Simulation summary

PBEsol gives Al3InN2PAs (space group Pmm2) a unit cell volume (Z = 1) of 130.9 Å³ and a volume per atom of 16.36 Å³.
revPBE predicts that C15 LuFe2 (space group Fd-3m) has a unit cell volume of 375.1 Å³, a number of atoms in the cell of 24 and a volume per atom of 15.63 Å³.
LDA predicts that GaBrI2 (space group Cm) has a unit cell volume of 273.5 Å³, a number of formula units Z of 2 and a volume per atom of 34.19 Å³.
PET-OMat-S (machine-learned potential) predicts that InAlPAs (space group P3m1) has a unit cell volume of 99.65 Å³ and a number of formula units Z of 1.
r2SCAN gives LaPdAl (space group Pbcm) a unit cell volume of 263.0 Å³, a number of formula units Z of 4 and a volume per atom of 21.92 Å³.
r2SCAN+rVV10 predicts that TlYTe2 (space group R-3m) has a unit cell volume (hexagonal axes) of 411.1 Å³, a number of formula units Z of 3 and a volume per atom of 34.26 Å³.
SG4 gives Y3Sn3Ge (space group Cmcm) a unit cell volume (Z = 4) of 707.1 Å³ and a volume per atom of 25.25 Å³.
vdW-DF-cx predicts that TlAsO2 (space group Cc) has a unit cell volume of 295.0 Å³ and a number of atoms in the cell of 16.
rev-vdW-DF2 predicts that ZrTiSe2Te2 (space group P3m1) has a unit cell volume of 155.8 Å³, a number of formula units Z of 1 and a volume per atom of 25.97 Å³.
AM05 gives SnGeSi12 (space group R3m) a unit cell volume (hexagonal axes) of 899.1 Å³ and a number of formula units Z of 3.
rVV10 predicts that hexagonal BN has a unit cell volume (Z = 2) of 36.29 Å³.
r2SCAN gives HfPt5P (space group P4/mmm) a unit cell volume of 110.4 Å³, a number of atoms in the cell of 7 and a volume per atom of 15.77 Å³.
r2SCAN gives In6N4PAs (space group P3m1) a unit cell volume of 226.8 Å³, a number of formula units Z of 1 and a volume per atom of 18.90 Å³.
r2SCAN+rVV10 predicts that BaCu2Te2 (space group Pnma) has a unit cell volume of 506.8 Å³ and a number of formula units Z of 4.
r2SCAN+D4 predicts that P2O2Cl2F2 (space group P-1) has a unit cell volume (16 atoms) of 303.7 Å³ and a volume per atom of 18.98 Å³.
PBE gives rocksalt MgSe a unit cell volume of 167.1 Å³ and a number of atoms in the cell of 8.